Calculated properties

VWSSe3 [P3m1]
functional: PBE+D3(BJ)
unit cell volume (Z = 1): 113.4 Å³
volume per atom: 18.89 Å³

CaInBr6 [Fm-3m]
functional: DFT (LDA)
unit cell volume (32 atoms): 1257 Å³
volume per atom: 39.27 Å³

HgZn2Te3 [Cc]
functional: r2SCAN+rVV10
unit cell volume (Z = 4): 722.2 Å³

In3Al2P4Sb [R3m]
functional: vdW-DF2
unit cell volume (hexagonal axes, 30 atoms): 826.4 Å³

MnP-type WP
functional: PET-OMAD-S (machine-learned potential)
unit cell volume: 114.4 Å³
number of atoms in the cell: 8

hexagonal VSi2
functional: PET-OMAD-S (machine-learned potential)
unit cell volume: 112.0 Å³
number of formula units Z: 3

NbZrTi2Si8 [Amm2]
functional: DFT (r2SCAN)
unit cell volume (24 atoms): 359.3 Å³
volume per atom: 14.97 Å³

In3Ga2PAs4 [Imm2]
functional: r2SCAN+SOC
unit cell volume: 510.9 Å³
number of formula units Z: 2

wurtzite LiCl
functional: PBE+D3(BJ)
unit cell volume: 79.57 Å³
number of formula units Z: 2

Ni3V2O8 [Cmce]
functional: r2SCAN+U
unit cell volume: 555.9 Å³
number of formula units Z: 4

Ti5Rh4Zn [P4/mmm]
functional: DFT (r2SCAN)
unit cell volume: 148.4 Å³
number of atoms in the cell: 10

ZnGeCS [P3m1]
functional: DFT (r2SCAN)
unit cell volume (Z = 1): 60.68 Å³